Computed values

Compound	Symmetry	Theory	Result
AgZn5C3	Pmc21, no. 26	r2SCAN	unit cell volume (72 atoms) 950.4 Å³
RbAgH2Br4	I222, no. 23	HSE06	unit-cell volume 472.7 Å³; number of atoms in the cell 16
Sc2Co	I4/mcm, no. 140	revTPSS	cell volume V (12 atoms) 217.0 Å³
Cd2SiS4	P-42m, no. 111	r2SCAN	unit-cell volume (Z = 1) 168.3 Å³; volume per atom 24.04 Å³
BaMgCu	P4/nmm	optB86b-vdW	conventional cell volume (6 atoms) 171.8 Å³
Li2YBiS4	P2/m, no. 10	r2SCAN	cell volume V 168.2 Å³; number of formula units Z 1; volume per atom 21.03 Å³
rock-salt AgCl	Fm-3m	LDA	unit cell volume 156.3 Å³; number of atoms in the cell 8
Pd5SnTe2	I4/mmm, no. 139	r2SCAN+D3(BJ)-ATM+SOC	unit cell volume (16 atoms) 318.1 Å³